Task: estimate the PBEsol result for TaZnGa2 (space group P4/mmm).
Answer: volume of the conventional unit cell 60.41 Å³, number of atoms in the cell 4 and volume per atom 15.10 Å³

Q: What does r2SCAN give for Nb2Co2In (space group P4/mbm)?
A: The volume of the conventional unit cell (Z = 2) is 154.6 Å³ and the volume per atom is 15.46 Å³.

Task: estimate the SevenNet-0 (machine-learned potential) result for Nb4BCTe2 (space group P-3m1).
Answer: volume of the conventional unit cell 134.3 Å³ and number of atoms in the cell 8

Q: What does r2SCAN give for ZnSc2GeN4 (space group I-42m)?
A: The volume of the conventional unit cell (16 atoms) is 207.9 Å³.

Task: estimate the PBEsol result for LuNbS4 (space group C2/c).
Answer: volume of the conventional unit cell 483.9 Å³ and number of formula units Z 4

Task: estimate the PBEsol result for CaSrZn2Sn2 (space group P-3m1).
Answer: volume of the conventional unit cell 150.6 Å³ and number of atoms in the cell 6

Q: What does LDA give for tin dichloride (space group P-3m1)?
A: The volume of the conventional unit cell is 81.69 Å³ and the number of formula units Z is 1.

Task: estimate the GFN1-xTB (tight binding) result for InGaN2 (space group Cm).
Answer: volume of the conventional unit cell 357.0 Å³ and number of formula units Z 6

Task: estimate the r2SCAN result for Sn2PbSi (space group R3m).
Answer: volume of the conventional unit cell (hexagonal axes, Z = 3) 392.6 Å³

Q: What does r2SCAN+U give for Mg3Mn5O4(BO3)4 (space group P1)?
A: The volume of the conventional unit cell is 277.2 Å³ and the number of atoms in the cell is 28.

Q: What does r2SCAN give for Hf2ZrTiO8 (space group P2)?
A: The volume of the conventional unit cell (12 atoms) is 160.4 Å³.

Q: What does BEEF-vdW give for hexagonal Sc3In (space group P6_3/mmc)?
A: The volume of the conventional unit cell (8 atoms) is 187.0 Å³.

Q: What does MS1 give for Al6MoO12 (space group R-3)?
A: The volume of the conventional unit cell (hexagonal axes, 57 atoms) is 518.7 Å³.

Q: What does r2SCAN give for K2MgWO2(PO4)2 (space group P4_12_12)?
A: The volume of the conventional unit cell is 909.4 Å³ and the number of formula units Z is 4.

Q: What does GFN1-xTB (tight binding) give for Ir8Ag (space group I4/mmm)?
A: The volume of the conventional unit cell is 284.7 Å³ and the number of atoms in the cell is 18.

Task: estimate the WC result for BaCa3Zn2N2Sb2 (space group Pm).
Answer: volume of the conventional unit cell (10 atoms) 231.2 Å³

Q: What does r2SCAN0+SOC give for Ga2AlB2P5 (space group R3m)?
A: The volume of the conventional unit cell (hexagonal axes, Z = 3) is 498.2 Å³ and the volume per atom is 16.61 Å³.

Q: What does PBEsol give for LuIn2Te2S2 (space group Cm)?
A: The volume of the conventional unit cell is 375.9 Å³, the number of formula units Z is 2 and the volume per atom is 26.85 Å³.

Q: What does PET-MAD-S 1.6+D3(BJ) (machine-learned potential) give for Cd2ZnS3 (space group C2)?
A: The volume of the conventional unit cell (24 atoms) is 549.0 Å³.

Q: What does r2SCAN give for SrGa6 (space group Pm-3m)?
A: The volume of the conventional unit cell (Z = 1) is 204.5 Å³ and the volume per atom is 29.22 Å³.

Task: estimate the r2SCAN result for HfMnSi2 (space group Pbam).
Answer: volume of the conventional unit cell (48 atoms) 689.8 Å³ and volume per atom 14.37 Å³

Q: What does PET-OMat-S+D3(BJ) (machine-learned potential) give for HfPtS4 (space group C2/m)?
A: The volume of the conventional unit cell is 240.5 Å³ and the number of atoms in the cell is 12.

Q: What does r2SCAN give for Cu2SeF (space group C2/m)?
A: The volume of the conventional unit cell is 239.2 Å³ and the number of atoms in the cell is 16.

Task: estimate the r2SCAN+D4 result for Bi2SF4 (space group Cm).
Answer: volume of the conventional unit cell (14 atoms) 242.6 Å³